## orthorhombic Sr2Mn2O4Se [Pnma, no. 62], calculated at 600 K
DFT (r2SCAN) results
frequency at 50% cumulative lattice thermal conductivity: 46 cm^-1
frequency at 90% cumulative lattice thermal conductivity: 425 cm^-1

## NbOCl3 [P-421m], at 300 K
r²SCAN+rVV10 results
frequency at 50% cumulative lattice thermal conductivity: 185 cm^-1
frequency at 90% cumulative lattice thermal conductivity: 819 cm^-1

## monoclinic K2CoF4 [C2/m, no. 12], calculated at 300 K
r²SCAN+U results
frequency at 50% cumulative lattice thermal conductivity: 67 cm^-1
frequency at 90% cumulative lattice thermal conductivity: 296 cm^-1

## monoclinic MnPdO4 [C2/m, no. 12], calculated at 300 K
r²SCAN+U+rVV10 results
frequency at 50% cumulative lattice thermal conductivity: 136 cm^-1
frequency at 90% cumulative lattice thermal conductivity: 259 cm^-1

## monoclinic CaAlH5 [P21/c, no. 14], calculated at 600 K
DFT (r2SCAN) results
frequency at 50% cumulative lattice thermal conductivity: 80 cm^-1
frequency at 90% cumulative lattice thermal conductivity: 159 cm^-1

## CdSnGeAsP [P1], at 600 K
DFT (r2SCAN) results
frequency at 50% cumulative lattice thermal conductivity: 37 cm^-1
frequency at 90% cumulative lattice thermal conductivity: 86 cm^-1

## TaOBr3 [C2/m], at 600 K
r²SCAN+rVV10 results
frequency at 50% cumulative lattice thermal conductivity: 114 cm^-1
frequency at 90% cumulative lattice thermal conductivity: 710 cm^-1

## cubic CaY2O4 [Fd-3m, no. 227], calculated at 600 K
DFT (r2SCAN) results
frequency at 50% cumulative lattice thermal conductivity: 60 cm^-1
frequency at 90% cumulative lattice thermal conductivity: 153 cm^-1

## rhombohedral K3Sc3SnS8 [R-3m, no. 166], calculated at 300 K
DFT (r2SCAN) results
frequency at 50% cumulative lattice thermal conductivity: 49 cm^-1
frequency at 90% cumulative lattice thermal conductivity: 188 cm^-1

## Cs2PdCl4 [P4/mmm], at 300 K
r²SCAN+rVV10 results
frequency at 50% cumulative lattice thermal conductivity: 24 cm^-1
frequency at 90% cumulative lattice thermal conductivity: 53 cm^-1

## ScTe [P63/mmc], at 300 K
DFT (r2SCAN) results
frequency at 50% cumulative lattice thermal conductivity: 52 cm^-1
frequency at 90% cumulative lattice thermal conductivity: 102 cm^-1

## monoclinic CoTi2O2(PO4)2 [P21/c, no. 14], calculated at 600 K
r²SCAN+U results
frequency at 50% cumulative lattice thermal conductivity: 77 cm^-1
frequency at 90% cumulative lattice thermal conductivity: 422 cm^-1

## GaAl3N4 [Pmn21], at 600 K
DFT (r2SCAN) results
frequency at 50% cumulative lattice thermal conductivity: 105 cm^-1
frequency at 90% cumulative lattice thermal conductivity: 315 cm^-1

## orthorhombic Cu3Sn [Cmcm, no. 63], calculated at 300 K
DFT (r2SCAN) results
frequency at 50% cumulative lattice thermal conductivity: 53 cm^-1
frequency at 90% cumulative lattice thermal conductivity: 150 cm^-1

## CaTi2O4 [Cmcm], at 300 K
r²SCAN+U results
frequency at 50% cumulative lattice thermal conductivity: 104 cm^-1
frequency at 90% cumulative lattice thermal conductivity: 280 cm^-1

## La3CuSiSe7 [P63], at 600 K
r²SCAN+rVV10 results
frequency at 50% cumulative lattice thermal conductivity: 34 cm^-1
frequency at 90% cumulative lattice thermal conductivity: 80 cm^-1

## δ′-Ti2N [I41/amd, no. 141], calculated at 600 K
DFT (r2SCAN) results
frequency at 50% cumulative lattice thermal conductivity: 113 cm^-1
frequency at 90% cumulative lattice thermal conductivity: 219 cm^-1

## K2AgSb [Cmcm], at 300 K
r²SCAN+rVV10 results
frequency at 50% cumulative lattice thermal conductivity: 28 cm^-1
frequency at 90% cumulative lattice thermal conductivity: 94 cm^-1

## orthorhombic BaSbO2Cl [Cmcm, no. 63], calculated at 600 K
DFT (r2SCAN) results
frequency at 50% cumulative lattice thermal conductivity: 57 cm^-1
frequency at 90% cumulative lattice thermal conductivity: 367 cm^-1

## orthorhombic BaY2CuO5 [Pnma, no. 62], calculated at 300 K
DFT (r2SCAN) results
frequency at 50% cumulative lattice thermal conductivity: 55 cm^-1
frequency at 90% cumulative lattice thermal conductivity: 196 cm^-1

## monoclinic SnI2O6F2 [P21, no. 4], calculated at 300 K
r²SCAN+rVV10 results
frequency at 50% cumulative lattice thermal conductivity: 43 cm^-1
frequency at 90% cumulative lattice thermal conductivity: 174 cm^-1

## rhombohedral Mn3TeO6 [R-3, no. 148], calculated at 600 K
r²SCAN+U results
frequency at 50% cumulative lattice thermal conductivity: 62 cm^-1
frequency at 90% cumulative lattice thermal conductivity: 161 cm^-1

## tetragonal BeSiSb2 [I-42d, no. 122], calculated at 300 K
r²SCAN+rVV10 results
frequency at 50% cumulative lattice thermal conductivity: 67 cm^-1
frequency at 90% cumulative lattice thermal conductivity: 110 cm^-1

## orthorhombic BaCoOS [Cmcm, no. 63], calculated at 600 K
DFT (r2SCAN) results
frequency at 50% cumulative lattice thermal conductivity: 49 cm^-1
frequency at 90% cumulative lattice thermal conductivity: 193 cm^-1